Calculated properties

We ran DFT (r2SCAN) on GaZn2Ag4 (Cmmm, no. 65) and found that its nearest-neighbour Ag–Zn distance is 2.68 Å and its nearest-neighbour Ag–Ga distance is 2.69 Å.
We ran DFT (r2SCAN) on HfZr8Co2 (P-1) and found that its nearest-neighbour Hf–Co distance is 2.52 Å and its nearest-neighbour Zr–Co distance is 2.55 Å.
When Al3Pd12W (P4/mmm, no. 123) is calculated with DFT (r2SCAN), the nearest-neighbour Pd–Al distance is 2.63 Å, the Pd–Pd nearest-neighbor distance is 2.72 Å and the nearest-neighbour W–Pd distance is 2.72 Å.
We ran DFT (r2SCAN) on Ca2Ti3O8 (P63mc) and found that its nearest-neighbour Ti–O distance is 1.92 Å and its nearest-neighbour Ca–O distance is 2.15 Å.
When InAuAg6 (P-6m2, no. 187) is calculated with DFT (r2SCAN), the Ag–Ag nearest-neighbor distance is 2.90 Å, the nearest-neighbour Ag–Au distance is 2.93 Å and the nearest-neighbour Ag–In distance is 2.93 Å.
We ran DFT (r2SCAN) on Gd5As2O10I (C2/m, no. 12) and found that its nearest-neighbour As–O distance is 1.74 Å, its nearest-neighbour Gd–O distance is 2.24 Å and its nearest-neighbour O–I distance is 3.19 Å.
When LaRu2Zn2C (P4/mmm) is calculated with DFT (r2SCAN), the nearest-neighbour Ru–C distance is 2.06 Å, the Zn–Zn nearest-neighbor distance is 2.52 Å and the nearest-neighbour La–C distance is 2.80 Å.
When Cu2Pd3Ca (P6/mmm, no. 191) is calculated with DFT (r2SCAN), the nearest-neighbour Pd–Cu distance is 2.56 Å and the nearest-neighbour Ca–Cu distance is 3.09 Å.
We ran DFT (r2SCAN) on Sn3InBa4 (Pmm2, no. 25) and found that its nearest-neighbour In–Sn distance is 2.99 Å, its Sn–Sn nearest-neighbor distance is 2.99 Å, its nearest-neighbour Ba–Sn distance is 3.66 Å and its nearest-neighbour Ba–In distance is 3.67 Å.
We ran DFT (r2SCAN) on Y2Mo3Si4 (P21/c) and found that its Si–Si nearest-neighbor distance is 2.52 Å, its nearest-neighbour Mo–Si distance is 2.53 Å and its nearest-neighbour Y–Si distance is 2.81 Å.
When Ag5NaCl6 (C2/m, no. 12) is calculated with DFT (r2SCAN), the nearest-neighbour Ag–Cl distance is 2.76 Å and the nearest-neighbour Na–Cl distance is 2.79 Å.
When AlGe (Cmc21, no. 36) is calculated with DFT (r2SCAN), the nearest-neighbour Al–Ge distance is 2.48 Å.
When GaIn6Mg10 (P-31m, no. 162) is calculated with DFT (r2SCAN), the nearest-neighbour Mg–Ga distance is 2.82 Å, the nearest-neighbour Mg–In distance is 2.96 Å and the Mg–Mg nearest-neighbor distance is 3.00 Å.
We ran r2SCAN+U on CrP2O6 (C2/c, no. 15) and found that its nearest-neighbour P–O distance is 1.47 Å and its nearest-neighbour Cr–O distance is 2.00 Å.
When K2CsTe2 (P21/m, no. 11) is calculated with r2SCAN+rVV10, the Te–Te nearest-neighbor distance is 3.04 Å, the nearest-neighbour K–Te distance is 3.32 Å and the nearest-neighbour Cs–Te distance is 3.78 Å.
When Ba2TbRuO6 (Fm-3m) is calculated with DFT (r2SCAN), the nearest-neighbour Ru–O distance is 1.96 Å, the nearest-neighbour Tb–O distance is 2.23 Å and the nearest-neighbour Ba–O distance is 2.96 Å.